Calculated properties

Calculations on AuGaSTe (#160) with r²SCAN+D3(BJ) yield a conventional cell volume (hexagonal axes) of 291.2 Å³ and a number of formula units Z of 3.

Calculations on TaTiCo6 intermetallic (#123) with PET-OMat-S (machine-learned potential) yield a conventional cell volume (8 atoms) of 93.77 Å³ and a volume per atom of 11.72 Å³.

With PBEsol+D3(BJ), we obtain for the sodium lithium silver arsenide NaLiAgAs (#216) a conventional cell volume (Z = 4) of 258.5 Å³.

With rev-vdW-DF2, we obtain for InS (P-3m1) a conventional cell volume of 105.8 Å³ and a number of formula units Z of 2.

Calculations on K2MoTe2 (Cmce) with DFT-r2SCAN yield a conventional cell volume of 4196 Å³ and a number of formula units Z of 24.

Calculations on Hf2PdZn6 intermetallic (#164) with DFT-r2SCAN yield a conventional cell volume (9 atoms) of 141.6 Å³ and a volume per atom of 15.73 Å³.

With PET-OMat-S (machine-learned potential), we obtain for Au2Cu3 intermetallic (#139) a conventional cell volume (Z = 2) of 142.9 Å³.

With r²SCAN+rVV10, we obtain for Nd8P4S3 (#12) a conventional cell volume (Z = 2) of 781.5 Å³.

With MACE-MPA-0 (machine-learned potential), we obtain for Na4Bi3SbSe8 (R-3m) a conventional cell volume (hexagonal axes) of 1309 Å³, a number of atoms in the cell of 48 and a volume per atom of 27.27 Å³.

With rVV10, we obtain for Sn2GeS3Se3 (#156) a conventional cell volume (9 atoms) of 219.5 Å³ and a volume per atom of 24.39 Å³.

With DFT-r2SCAN, we obtain for K3Ba6Bi2SbO3 (#12) a conventional cell volume (Z = 2) of 936.7 Å³.

With DFT-PBEsol, we obtain for L12 PtCu3 a conventional cell volume of 49.32 Å³, a number of atoms in the cell of 4 and a volume per atom of 12.33 Å³.

With DFT-r2SCAN, we obtain for MgScIrSn intermetallic (#216) a conventional cell volume of 283.0 Å³ and a number of atoms in the cell of 16.

With DFT-r2SCAN, we obtain for GaAl4P2As3 (#44) a conventional cell volume of 436.9 Å³ and a number of formula units Z of 2.

With optB86b-vdW, we obtain for MoCu (Pmma) a conventional cell volume of 54.66 Å³, a number of formula units Z of 2 and a volume per atom of 13.66 Å³.

Calculations on GaInAsSb (#160) with DFT-PBEsol yield a conventional cell volume (hexagonal axes) of 340.4 Å³ and a number of atoms in the cell of 12.

With DFT-PBEsol, we obtain for Y2Os2CGe2 (C2/m) a conventional cell volume of 239.7 Å³ and a number of formula units Z of 2.

With DFT (LDA), we obtain for Hg7S6Se (#160) a conventional cell volume (hexagonal axes) of 1061 Å³ and a number of atoms in the cell of 42.

Calculations on Bi2CdMnO6 (R3) with r²SCAN+U yield a conventional cell volume (hexagonal axes, Z = 3) of 396.3 Å³.

With DFT-PBEsol, we obtain for ZrAg5 intermetallic (#123) a conventional cell volume (Z = 1) of 104.3 Å³.

With DFT-r2SCAN, we obtain for La5CuTi2O7S5 (#62) a conventional cell volume of 1403 Å³, a number of atoms in the cell of 80 and a volume per atom of 17.54 Å³.

Calculations on CuNbMo14 intermetallic (#65) with DFT-r2SCAN yield a conventional cell volume of 500.1 Å³ and a number of formula units Z of 2.

With HSEsol, we obtain for Th2S3 (dithorium trisulfide) (#62) a conventional cell volume of 451.6 Å³ and a number of formula units Z of 4.

Calculations on Nb (Im-3m) with DFT-PBEsol yield a conventional cell volume of 34.98 Å³ and a number of atoms in the cell of 2.

Calculations on CdZn6O7 (R3m) with DFT-PBEsol yield a conventional cell volume (hexagonal axes, Z = 3) of 516.6 Å³ and a volume per atom of 12.30 Å³.

With PET-OMat-S (machine-learned potential), we obtain for Tl2InWO3F3 (R3) a conventional cell volume (hexagonal axes) of 603.4 Å³ and a number of atoms in the cell of 30.

With DFT-r2SCAN, we obtain for MgPtZn2 intermetallic (#225) a conventional cell volume (Z = 4) of 236.6 Å³.

With DFT-r2SCAN, we obtain for the palladium silicide Pd2Si3 (#194) a conventional cell volume (10 atoms) of 157.4 Å³.

With optB88-vdW, we obtain for the calcium silver antimonide CaAg4Sb2 (#166) a conventional cell volume (hexagonal axes) of 483.4 Å³, a number of formula units Z of 3 and a volume per atom of 23.02 Å³.

With EAM (force field), we obtain for CoPt2Ni8 intermetallic (#12) a conventional cell volume of 249.5 Å³, a number of atoms in the cell of 22 and a volume per atom of 11.34 Å³.

With DFT-r2SCAN, we obtain for Cs2CdGeI6 (#38) a conventional cell volume (Z = 2) of 869.4 Å³.

Calculations on PbSe (lead monoselenide) (#194) with rev-vdW-DF2 yield a conventional cell volume (4 atoms) of 143.8 Å³.